Computed values

Within r2SCAN, Nb6Pd5Au (space group Immm, no. 71) is found to have a color coordinate L* of 83, an a* (CIELAB colour) of 1, a b* of 13 and a CIELAB chroma of 13. Within r2SCAN, Sr2Pd2Si (space group C2/c, no. 15) is found to have a color coordinate L* of 80, an a* (CIELAB colour) of 0.00, a b* of 7 and a CIELAB chroma of 7. La8Cu2Al (space group C2/m, no. 12) was studied in r2SCAN, where its color coordinate L* equals 85, its a* (CIELAB colour) equals -2, its b* equals 2 and its CIELAB chroma equals 3. Within r2SCAN, Ta2NbMo (space group F-43m) is found to have a color coordinate L* of 79, an a* (CIELAB colour) of -2, a b* of 1 and a CIELAB chroma of 2. HfTiCuAu (space group P4mm, no. 99) was studied in r2SCAN, where its color coordinate L* equals 81, its a* (CIELAB colour) equals -4, its b* equals 2 and its CIELAB chroma equals 4. Y2Cu4Ga3Ge (space group P-4m2, no. 115) was studied in r2SCAN, where its color coordinate L* equals 78, its a* (CIELAB colour) equals 2, its b* equals 7 and its CIELAB chroma equals 8. Within r2SCAN, RuO3 (ruthenium trioxide) (space group P6_322, no. 182) is found to have a color coordinate L* of 76, an a* (CIELAB colour) of 4, a b* of -5 and a CIELAB chroma of 7. Within r2SCAN, LaMnCoC2 (space group I-4m2, no. 119) is found to have a color coordinate L* of 75, an a* (CIELAB colour) of 1, a b* of 3 and a CIELAB chroma of 4.